First-principles data

According to r²SCAN, BaRh [Pnma] has a Drude plasma frequency of 1.78 eV, a root-mean-square Fermi velocity of 2.90 ×10⁵ m/s, a resistivity–mean free path product (ρλ) of 51.7 ×10⁻¹⁶ Ω m², a minimum plasma frequency of 0.71 eV, a largest principal value of ω$_p$ of 2.84 eV and a resistivity × MFP along the best axis of 21.8 ×10⁻¹⁶ Ω m².

At the r²SCAN level, intermetallic Sr$_2$Au$_4$Zn$_2$Ga [I4/mmm, No. 139] shows a Drude plasma frequency of 5.94 eV, a root-mean-square Fermi velocity of 9.24 ×10⁵ m/s, a resistivity–mean free path product (ρλ) of 13.6 ×10⁻¹⁶ Ω m², a minimum plasma frequency of 5.89 eV, a largest principal value of ω$_p$ of 5.96 eV and a resistivity × MFP along the best axis of 13.4 ×10⁻¹⁶ Ω m².

At the r²SCAN level, calcium iridium antimonide (Ca$_4$IrSb) [C2/c, No. 15] shows a Drude plasma frequency of 1.78 eV, a root-mean-square Fermi velocity of 3.12 ×10⁵ m/s, a resistivity–mean free path product (ρλ) of 51.0 ×10⁻¹⁶ Ω m², a minimum plasma frequency of 1.40 eV, a largest principal value of ω$_p$ of 2.05 eV and a resistivity × MFP along the best axis of 37.4 ×10⁻¹⁶ Ω m².

At the r2SCAN+rVV10 level, intermetallic Y$_3$HfBi$_5$ [P6$_3$/mcm, No. 193] shows a Drude plasma frequency of 3.08 eV, a root-mean-square Fermi velocity of 4.99 ×10⁵ m/s, a resistivity–mean free path product (ρλ) of 32.7 ×10⁻¹⁶ Ω m², a minimum plasma frequency of 1.76 eV, a largest principal value of ω$_p$ of 4.73 eV and a resistivity × MFP along the best axis of 17.5 ×10⁻¹⁶ Ω m².

According to r²SCAN, HfZr2Se4 [C2/m] has a Drude plasma frequency of 2.03 eV, a root-mean-square Fermi velocity of 3.09 ×10⁵ m/s, a resistivity–mean free path product (ρλ) of 40.6 ×10⁻¹⁶ Ω m², a minimum plasma frequency of 1.24 eV, a largest principal value of ω$_p$ of 2.41 eV and a resistivity × MFP along the best axis of 30.4 ×10⁻¹⁶ Ω m².

According to r²SCAN, Sr2TaIr4Ge3 [P-4m2] has a Drude plasma frequency of 2.60 eV, a root-mean-square Fermi velocity of 3.05 ×10⁵ m/s, a resistivity–mean free path product (ρλ) of 24.9 ×10⁻¹⁶ Ω m², a minimum plasma frequency of 1.08 eV, a largest principal value of ω$_p$ of 3.09 eV and a resistivity × MFP along the best axis of 17.7 ×10⁻¹⁶ Ω m².

At the r²SCAN level, intermetallic MgRhPdAl [F$\bar{4}$3m, No. 216] shows a Drude plasma frequency of 5.80 eV, a root-mean-square Fermi velocity of 6.81 ×10⁵ m/s and a resistivity–mean free path product (ρλ) of 12.2 ×10⁻¹⁶ Ω m².

According to r²SCAN, SrCaSbF$_2$ [I4mm, No. 107] has a Drude plasma frequency of 4.49 eV, a root-mean-square Fermi velocity of 10.9 ×10⁵ m/s, a resistivity–mean free path product (ρλ) of 26.4 ×10⁻¹⁶ Ω m², a minimum plasma frequency of 0.19 eV, a largest principal value of ω$_p$ of 5.50 eV and a resistivity × MFP along the best axis of 17.6 ×10⁻¹⁶ Ω m².

According to r²SCAN, dhcp Cu has a Drude plasma frequency of 9.03 eV, a root-mean-square Fermi velocity of 11.0 ×10⁵ m/s, a resistivity–mean free path product (ρλ) of 6.72 ×10⁻¹⁶ Ω m², a minimum plasma frequency of 8.87 eV, a largest principal value of ω$_p$ of 9.34 eV and a resistivity × MFP along the best axis of 6.65 ×10⁻¹⁶ Ω m². When Cu (Fm-3m) is measured, the plasma energy is 9.3 eV (bulk, Drude parameter).

According to r²SCAN, intermetallic Sr$_2$ZnIn [P4/mmm, No. 123] has a Drude plasma frequency of 4.74 eV, a root-mean-square Fermi velocity of 6.40 ×10⁵ m/s, a resistivity–mean free path product (ρλ) of 15.7 ×10⁻¹⁶ Ω m², a minimum plasma frequency of 3.80 eV, a largest principal value of ω$_p$ of 5.14 eV and a resistivity × MFP along the best axis of 14.1 ×10⁻¹⁶ Ω m².

At the r²SCAN level, Li3In2 [R-3m] shows a Drude plasma frequency of 5.46 eV, a root-mean-square Fermi velocity of 10.4 ×10⁵ m/s, a resistivity–mean free path product (ρλ) of 17.3 ×10⁻¹⁶ Ω m², a minimum plasma frequency of 4.75 eV, a largest principal value of ω$_p$ of 5.79 eV and a resistivity × MFP along the best axis of 15.6 ×10⁻¹⁶ Ω m².

According to r²SCAN, intermetallic Sc$_2$Cu$_7$ [R$\bar{3}$m, No. 166] has a Drude plasma frequency of 4.14 eV, a root-mean-square Fermi velocity of 3.71 ×10⁵ m/s, a resistivity–mean free path product (ρλ) of 11.8 ×10⁻¹⁶ Ω m², a minimum plasma frequency of 3.61 eV, a largest principal value of ω$_p$ of 5.03 eV and a resistivity × MFP along the best axis of 8.84 ×10⁻¹⁶ Ω m².